DFT results

[DFT-PBEsol] In2Ga2AlSb5 [C2221] (remark: doubtful: it relaxed to a cell whose proportions differ from the given one's by over 8%): cell volume V = 1244 Å³, number of atoms in the cell = 40
[rigid-ion Morse (force field)] Ca4Ti2SiGeO12 [I4/mmm, No. 139]: unit-cell volume (40 atoms) = 429.6 Å³